With r2SCAN+rVV10, we obtain for Pd4Ba3Sb4 [Pmmm, orthorhombic] an average Ba Bader charge of 1.31 e, an average Pd Bader charge of -0.60 e and an average Sb Bader charge of -0.38 e. Calculations on CsTe2F9 [P-1] with r2SCAN+rVV10 yield an electron occupation of the 5p subshell per cesium atom of 6.0, a centre of gravity of the occupied Cs 5p states with respect to the top of the valence band of -4.84 eV, an electron occupation of the 5s subshell per tellurium atom of 1.6, a centre of gravity of the occupied Te 5s states with respect to the top of the valence band of -7.46 eV, an electron occupation of the 5p subshell per tellurium atom of 1.5 and a centre of gravity of the occupied Te 5p states with respect to the top of the valence band of -4.52 eV.